{"compound": "TlSe-type InGaTe2", "method": "HSE06", "volume of the conventional unit cell [Å³]": 491.0, "number of formula units Z": 4, "volume per atom [Å³]": 30.69}
{"compound": "TaNbCSi", "space_group": "R3m", "method": "PBEsol", "volume of the conventional unit cell (hexagonal axes, 12 atoms) [Å³]": 166.4, "volume per atom [Å³]": 13.87}
{"compound": "Pb6S5", "space_group": "C2/m", "method": "PBEsol", "volume of the conventional unit cell [Å³]": 587.9, "number of formula units Z": 2}
{"compound": "AgScS2O8", "space_group": "C2/m", "method": "MACE-MPA-0 (machine-learned potential)", "volume of the conventional unit cell [Å³]": 367.1, "number of atoms in the cell": 24}
{"compound": "KLaTe4", "space_group": "P4/nbm", "method": "r²SCAN", "volume of the conventional unit cell (12 atoms) [Å³]": 439.8}
{"compound": "PrMn2SiGe", "space_group": "Cmcm", "method": "PET-OMat-S (machine-learned potential)", "volume of the conventional unit cell (20 atoms) [Å³]": 344.0}
{"compound": "Cu2HgSe2", "space_group": "P-4m2", "method": "r²SCAN+rVV10", "volume of the conventional unit cell (5 atoms) [Å³]": 105.9}
{"compound": "Pd2AgCuIn", "space_group": "R3m", "method": "PET-OMAD-S (machine-learned potential)", "volume of the conventional unit cell (hexagonal axes, Z = 3) [Å³]": 235.9}
{"compound": "Sb2Te2O7", "space_group": "C2/m", "method": "HSE06", "volume of the conventional unit cell (22 atoms) [Å³]": 387.1, "volume per atom [Å³]": 17.60}
{"compound": "IrAu3N", "space_group": "Pm-3m", "method": "PBE", "volume of the conventional unit cell [Å³]": 79.76, "number of formula units Z": 1}
{"compound": "TlZnRhI6", "space_group": "P312", "method": "HSE06", "volume of the conventional unit cell (9 atoms) [Å³]": 346.6, "volume per atom [Å³]": 38.51}
{"compound": "ordered Na0.5Li0.5SiC2", "space_group": "P3m1", "method": "r²SCAN", "volume of the conventional unit cell (8 atoms) [Å³]": 132.5}
{"compound": "K4CrPtF12", "space_group": "R-3m", "method": "r²SCAN", "volume of the conventional unit cell (hexagonal axes) [Å³]": 826.5, "number of atoms in the cell": 54}
{"compound": "SnGe3Si6", "space_group": "I-4m2", "method": "GFN1-xTB (tight binding)", "volume of the conventional unit cell [Å³]": 470.2, "number of formula units Z": 2, "volume per atom [Å³]": 23.51}
{"compound": "ordered AgIn0.5Ga0.5Se2", "space_group": "I-4", "method": "r²SCAN+rVV10", "volume of the conventional unit cell [Å³]": 416.2, "number of atoms in the cell": 16}
{"compound": "PtAgCu3", "space_group": "R3m", "method": "SevenNet-0 (machine-learned potential)", "volume of the conventional unit cell (hexagonal axes) [Å³]": 212.7, "number of formula units Z": 3, "volume per atom [Å³]": 14.18}